Calculated properties

tetragonal Mn1 Mo1 Pt2 (P4/mmm, no. 123) by r²SCAN → field gradient's asymmetry (Mo) 0.00, field gradient Vzz (Mn) -0.83 ×10²¹ V/m², field gradient's asymmetry (Mn) 0.00
cubic Mo1 V4 W1 (F-43m, no. 216) by r²SCAN → states at Fermi level with spin-orbit coupling 0.52 per eV per atom
rhombohedral In1 La1 Se2 (R3m, no. 160) by r²SCAN → volume 32 Å³ per atom
monoclinic Cd1 Cu2 Ge1 S1 Te3 (Cm, no. 8) by r²SCAN → energy of formation -0.3 eV per atom